First-principles data

WO(Se2O5)(SeO3) (Cc) was studied in r2SCAN+rVV10, where its conduction-band mass along the layers equals 2.0 mₑ, its DOS effective mass m_d* of the conduction band equals 2.6 mₑ, its electron effective density of states (Nc) at 300 K equals 1e+20 cm⁻³, its splitting between the lowest and second-lowest conduction bands equals 0.40 eV, its m_h* equals 9.4 mₑ and its in-plane hole effective mass equals 17 mₑ. monoclinic C4H8CuN2O6 (P2_1/c) was studied in r2SCAN+rVV10, where its conduction-band mass along the layers equals 7.6 mₑ, its DOS effective mass m_d* of the conduction band equals 9.2 mₑ, its electron effective density of states (Nc) at 300 K equals 7e+20 cm⁻³, its separation between the lowest conduction band and the next one of the same spin equals 2.24 eV, its m_h* equals 18 mₑ and its in-plane hole effective mass equals 16 mₑ. Within r2SCAN+rVV10, PbPdPaSe3 (P21/m) is found to have a conduction-band mass along the layers of 1.6 mₑ, a DOS effective mass m_d* of the conduction band of 2.8 mₑ, an electron effective density of states (Nc) at 300 K of 1.2e+20 cm⁻³, a separation between the lowest conduction band and the next one of the same spin of 0.03 eV, a m_h* of 21 mₑ and an in-plane hole effective mass of 18 mₑ. triclinic barium hexafluorophosphate (Ba(PF6)2) (P1) was studied in r2SCAN+rVV10, where its conduction-band mass along the layers equals 0.66 mₑ, its DOS effective mass m_d* of the conduction band equals 0.73 mₑ, its electron effective density of states (Nc) at 300 K equals 1.6e+19 cm⁻³, its splitting between the lowest and second-lowest conduction bands equals 1.18 eV, its m_h* equals 48 mₑ and its hole density-of-states effective mass equals 31 mₑ. monoclinic AcSbBr6 (C2/m) was studied in r2SCAN+rVV10, where its conduction-band mass along the layers equals 0.30 mₑ, its DOS effective mass m_d* of the conduction band equals 2.7 mₑ, its electron effective density of states (Nc) at 300 K equals 1.1e+20 cm⁻³, its splitting between the lowest and second-lowest conduction bands equals 0.24 eV, its m_h* equals 0.85 mₑ and its in-plane hole effective mass equals 0.62 mₑ. triclinic CdC2O4·3H2O (P-1) was studied in r2SCAN+rVV10, where its conduction-band mass along the layers equals 6.2 mₑ, its DOS effective mass m_d* of the conduction band equals 11 mₑ, its electron effective density of states (Nc) at 300 K equals 9.2e+20 cm⁻³, its splitting between the lowest and second-lowest conduction bands equals 0.07 eV, its m_h* equals 6.0 mₑ and its in-plane hole effective mass equals 4.6 mₑ. Within r2SCAN+rVV10, C12H10Cu3N36O2 (P-1) is found to have a conduction-band mass along the layers of 3.8 mₑ, a DOS effective mass m_d* of the conduction band of 5.5 mₑ, an electron effective density of states (Nc) at 300 K of 3.2e+20 cm⁻³, a separation between the lowest conduction band and the next one of the same spin of 0.01 eV, an energy separation to the opposite-spin conduction band minimum of 0.47 eV and a hole density-of-states effective mass of 10 mₑ. monoclinic BiBrCl4 (C2/c) was studied in r2SCAN+rVV10, where its conduction-band mass along the layers equals 1.2 mₑ, its DOS effective mass m_d* of the conduction band equals 7.9 mₑ, its electron effective density of states (Nc) at 300 K equals 5.6e+20 cm⁻³, its splitting between the lowest and second-lowest conduction bands equals 0.00 eV, its m_h* equals 6.5 mₑ and its in-plane hole effective mass equals 5.3 mₑ. Within r2SCAN+U+rVV10, orthorhombic CrOF (Pmmn) is found to have a conduction-band mass along the layers of 1.1 mₑ, a DOS effective mass m_d* of the conduction band of 3.8 mₑ, an electron effective density of states (Nc) at 300 K of 1.9e+20 cm⁻³, a separation between the lowest conduction band and the next one of the same spin of 0.14 eV, a m_h* of 1.6 mₑ and an in-plane hole effective mass of 1.0 mₑ. Within r2SCAN+rVV10, monoclinic BaIn2ZrCl8 (P2/m) is found to have a conduction-band mass along the layers of 3.6 mₑ, a DOS effective mass m_d* of the conduction band of 3.3 mₑ, an electron effective density of states (Nc) at 300 K of 1.5e+20 cm⁻³, a splitting between the lowest and second-lowest conduction bands of 0.05 eV, a m_h* of 1.1 mₑ and an in-plane hole effective mass of 0.92 mₑ. Within r2SCAN+rVV10, monoclinic HoICl2 (C2/m) is found to have a conduction-band mass along the layers of 0.88 mₑ, a DOS effective mass m_d* of the conduction band of 0.98 mₑ, an electron effective density of states (Nc) at 300 K of 2.4e+19 cm⁻³, a splitting between the lowest and second-lowest conduction bands of 0.40 eV, a m_h* of 6.6 mₑ and an in-plane hole effective mass of 15 mₑ. Within r2SCAN+rVV10, HfZrS4 (C2/m) is found to have a conduction-band mass along the layers of 0.44 mₑ, a DOS effective mass m_d* of the conduction band of 1.2 mₑ, an electron effective density of states (Nc) at 300 K of 3.5e+19 cm⁻³, a splitting between the lowest and second-lowest conduction bands of 0.32 eV, a m_h* of 0.88 mₑ and an in-plane hole effective mass of 1.9 mₑ.